Calculated properties

[r2SCAN meta-GGA] Mn2V (I4/mmm) (remark: without LO-TO splitting): maximum zone-center phonon frequency (no LO-TO splitting) = 355 cm-1
[r2SCAN meta-GGA] K3ErS3O12 (Pc): minimum S–O interatomic distance = 1.46 Å, minimum Er–O interatomic distance = 2.20 Å, minimum K–O interatomic distance = 2.60 Å